Simulation summary

r2SCAN meta-GGA gives tetragonal Rh2Zr2Mg (space group P4/mbm, tetragonal) a permittivity at 633 nm (ε1) of 5.7 and a permittivity at 633 nm (ε2) of 17.
r2SCAN meta-GGA gives tetragonal PdRhSrP2 (space group I-4m2, tetragonal) a permittivity at 633 nm (ε1) of -0.90 and a permittivity at 633 nm (ε2) of 12.
r2SCAN meta-GGA gives monoclinic AuLa4O7 (space group C2/m, monoclinic) a permittivity at 633 nm (ε1) of 4.0 and a permittivity at 633 nm (ε2) of 0.10.
r2SCAN meta-GGA gives monoclinic Pt3YB (space group P2_1/m, monoclinic) a permittivity at 633 nm (ε1) of -0.20 and a permittivity at 633 nm (ε2) of 21.
r2SCAN meta-GGA predicts that hexagonal GaCu2 (space group P-62m, hexagonal) has a permittivity at 633 nm (ε1) of -7.2 and a permittivity at 633 nm (ε2) of 18.
r2SCAN meta-GGA gives monoclinic Ag4SF2 (space group P2/m, monoclinic) a permittivity at 633 nm (ε1) of 3.8 and a permittivity at 633 nm (ε2) of 3.6.
r2SCAN meta-GGA gives CaCuZn6 (space group P4/mmm) a permittivity at 633 nm (ε1) of -22 and a permittivity at 633 nm (ε2) of 9.6.
r2SCAN meta-GGA predicts that orthorhombic In4IrNiBa2 (space group Amm2, orthorhombic) has a permittivity at 633 nm (ε1) of -4.1 and a permittivity at 633 nm (ε2) of 13.
r2SCAN meta-GGA gives ScPtSi (space group P-6m2) a permittivity at 633 nm (ε1) of 3.0 and a permittivity at 633 nm (ε2) of 12.
r²SCAN+rVV10 predicts that monoclinic SnRhTe4 (space group C2/m, monoclinic) has a permittivity at 633 nm (ε1) of 12 and a permittivity at 633 nm (ε2) of 19.
r²SCAN+U predicts that orthorhombic Ga2MnAsO8 (space group Cmmm, orthorhombic) has a permittivity at 633 nm (ε1) of 4.6 and a permittivity at 633 nm (ε2) of 0.44.